DFT results

1. SrAl2HfO6 (R32): SevenNet-l3i5 (machine-learned potential) ΔH_f -3.00 eV/atom
2. Ca4Ag2O (I4/mmm, #139): r²SCAN mean atoms-in-molecules (AIM) basin volume for Ca 15.5 Å³, mean atoms-in-molecules (AIM) basin volume for Ag 46.3 Å³, mean atoms-in-molecules (AIM) basin volume for O 16.7 Å³
3. Rb3NaIr2O8 (C2/m, #12): r²SCAN magnetic moment 0.00 Bohr magnetons per atom
4. GeSi8C (R3m, #160): r²SCAN (remark: without LO-TO splitting) highest Γ-point phonon frequency 734 cm^-1
5. Ca(ClO2)2 (Ccce, #68): r2SCAN+rVV10 upper limit of the phonon spectrum 891 cm^-1, maximum longitudinal phonon frequency at the Gamma point 891 cm^-1, average phonon frequency 342 cm^-1, Debye characteristic temperature from the first moment of the phonon spectrum 656 K, largest phonon band gap 398 cm^-1, ZPE 63.6 meV per atom
6. Ti3N3F (P4/mmm, #123): r²SCAN magnetic moment 0.00 Bohr magnetons per atom
7. Ca2FePt4Ge3 (P-4m2, #115): r²SCAN bulk modulus under hydrostatic loading 101 GPa
8. Sc5ON4 (Immm, #71): r²SCAN average QTAIM charge of Sc 1.84 e, average QTAIM charge of O -1.50 e, average QTAIM charge of N -1.92 e
9. ZnO (P63mc, #186): r²SCAN average on-site force constant of Zn 176 N/m, average on-site force constant of O 205 N/m
10. Cu5ZnO8 (F-43m, #216): r²SCAN splitting between the top valence band and the next same-spin band 0.05 eV
11. MgAs2 (I4122, #98), C_{As} center, in the growth that favours it most: r2SCAN with HSE06 band edges defect formation energy of the +1 charge state for E_F at the valence band edge 3.23 eV, defect formation energy of the 0 charge state for E_F at the valence band edge 3.53 eV, defect formation energy of the -1 charge state for E_F at the valence band edge 4.08 eV
12. La2ScInO6 (R-3, #148), on the lattice of La2AlInO6: SevenNet-0+D3(BJ) (machine-learned potential) lowest optical phonon frequency at Γ (imaginary shown as negative) -79.15 cm^-1
13. Ag2BeSnSe4 (I-42m, #121): r2SCAN+rVV10 principal EFG component V_zz at the Ag site -6.59 ×10²¹ V/m², silver electric field gradient (EFG) asymmetry parameter 0.00, principal EFG component V_zz at the Be site 0.00 ×10²¹ V/m², principal EFG component V_zz at the Sn site 4.77 ×10²¹ V/m², tin electric field gradient (EFG) asymmetry parameter 0.00, principal EFG component V_zz at the Se site 29.5 ×10²¹ V/m²
14. AuF (P21/m, #11): r2SCAN+rVV10 G-modulus 21.7 GPa, tensile modulus 57.0 GPa, lateral contraction ratio ν 0.32, theoretical density 12.3 g/cm3, bulk modulus under hydrostatic loading 29.9 GPa, elastic anisotropy index Aᵁ 9.7
15. SiH8 (I-4m2, #119): G0W0+BSE ground-state direct-exciton binding energy 2.791 eV, lowest bright exciton energy 8.798 eV, n(589 nm) with excitonic effects 1.465
16. Sr3FeN3 (Cmcm, #63), at 600 K: r²SCAN phonon thermal conductivity in the a direction inside one 100 nm grain 1.5 W m⁻¹ K⁻¹, b-axis lattice thermal conductivity of a single 100 nm grain 1.5 W m⁻¹ K⁻¹, c-axis κ_ph within one 100 nm crystallite 1.9 W m⁻¹ K⁻¹
17. ScZrMoO6 (P42nm, #102): r2SCAN+U average volume per atom 12.0 Å³ per atom
18. Sc6Ni2Ga (Immm, #71): r²SCAN plasma frequency ω_p 1.56 eV, r.m.s. Fermi speed 1.48 ×10⁵ m/s, electrical resistivity times electron MFP 33.2 ×10⁻¹⁶ Ω m², min. plasma freq. 1.37 eV, ω_p,max 1.88 eV, product of resistivity and electron mean free path along the most favourable axis 24.3 ×10⁻¹⁶ Ω m²
19. δ-Pd2Al3(11-20) surface (P-3m1, #164), 8.4 Å film: r²SCAN avg. NN distance r_NN 2.516 Å, height difference between the highest and lowest nuclei in the film 6.351 Å, min. internuclear distance 2.499 Å
20. Zr6RuRh5 (Cmmm, #65): r²SCAN CIELAB lightness L* 71, colour parameter a* 6, yellowness (b*) 3, chroma (C*_ab) 7
21. MgSnP2 (I-42d), (102) surface: r²SCAN surface energy 0.82 J/m^2
22. NaAl2S3I (Cm, #8): GGA-PBEsol average volume per atom 26.2 Å³ per atom
23. Li2CrOBr5 (Cm): r²SCAN ΔH_f -1.31 eV/atom
24. AgAlTeSe (I212121, #24), N_{Se} center, in the growth that favours it most: r2SCAN+rVV10 with HSE06 band edges defect formation energy of the 0 charge state for E_F at the valence band edge 3.24 eV, defect formation energy of the -1 charge state for E_F at the valence band edge 3.40 eV